We ran r²SCAN+rVV10 on orthorhombic TlI<sub>3</sub> [Pmma] and found that its net magnetic moment μ is 0.00 μB per atom.

When hexagonal Sr<sub>2</sub>AgPBr<sub>2</sub> [P6<sub>3</sub>/mmc] is calculated with DFT-r2SCAN, the net magnetic moment μ is 0.00 μB per atom.

When orthorhombic LaBS<sub>3</sub> [Pna2<sub>1</sub>] is calculated with r²SCAN+rVV10, the net magnetic moment μ is 0.00 μB per atom.

We ran r²SCAN+U on Cs5Co2O7 [P-1] and found that its net magnetic moment μ is 0.00 μB per atom.

When tetragonal RbCuMgSe<sub>2</sub> [I-4m2] is calculated with DFT-HSE06, the net magnetic moment μ is 0.00 μB per atom.

We ran DFT-r2SCAN on Th2MnSi2 [P4/mbm] and found that its net magnetic moment μ is 0.00 μB per atom.

When tetragonal BaO<sub>2</sub> [I4/mmm] is calculated with r²SCAN+rVV10, the net magnetic moment μ is 0.00 μB per atom.

When tetragonal Na<sub>4</sub>HgIn<sub>2</sub>Ga [P-4m2] is calculated with DFT-r2SCAN, the net magnetic moment μ is 0.00 μB per atom.

We ran DFT-PBE on tetragonal Na<sub>4</sub>NpO<sub>5</sub> [I4/m] and found that its net magnetic moment μ is 0.00 μB per atom.

We ran DFT-r2SCAN on triclinic Li<sub>4</sub>OsTaO<sub>7</sub> [P1] and found that its net magnetic moment μ is 0.00 μB per atom.

We ran HSE06+D3 on InAlS3 [P21] and found that its net magnetic moment μ is 0.00 μB per atom.

When Sc2TlN [P63/mmc] is calculated with DFT-r2SCAN, the net magnetic moment μ is 0.00 μB per atom.

When monoclinic NaLa<sub>2</sub>SbO<sub>6</sub> [P2<sub>1</sub>/c] is calculated with DFT-PBE, the net magnetic moment μ is 0.00 μB per atom.

We ran DFT-r2SCAN on orthorhombic RaLaCuSe<sub>3</sub> [Cmcm] and found that its net magnetic moment μ is 0.00 μB per atom.

When orthorhombic Tl<sub>2</sub>VF<sub>5</sub> [Cmcm] is calculated with PBE+U, the net magnetic moment μ is 0.00 μB per atom.

We ran DFT-r2SCAN on orthorhombic Hf<sub>2</sub>TaO<sub>2</sub>N<sub>3</sub> [Cmcm] and found that its net magnetic moment μ is 0.00 μB per atom.

We ran r²SCAN+rVV10 on NaLiTiF6 [P312] and found that its net magnetic moment μ is 0.00 μB per atom.

We ran r²SCAN+rVV10 on rhombohedral Sr<sub>3</sub>Ru(CN)<sub>4</sub> [R3m] and found that its net magnetic moment μ is 0.00 μB per atom.

We ran DFT-r2SCAN on orthorhombic DyRuSi [Pnma] (remark: 4f moments left out) and found that its net magnetic moment μ is 0.00 μB per atom.

We ran r²SCAN+rVV10 on cubic PrMgPb<sub>7</sub> [F-43m] (remark: 4f moments left out) and found that its net magnetic moment μ is 0.00 μB per atom.

When CsKHfCl6 [P63mc] is calculated with DFT-r2SCAN, the net magnetic moment μ is 0.00 μB per atom.

We ran DFT-r2SCAN on triclinic NaAg<sub>2</sub>F<sub>6</sub> [P1] and found that its net magnetic moment μ is 0.05 μB per atom.

We ran r²SCAN+rVV10 on RhPdAs [P4/nmm] and found that its net magnetic moment μ is 0.00 μB per atom.

We ran r²SCAN+rVV10 on hexagonal Hg<sub>3</sub>AsSe<sub>4</sub>I [P6<sub>3</sub>mc] and found that its net magnetic moment μ is 0.00 μB per atom.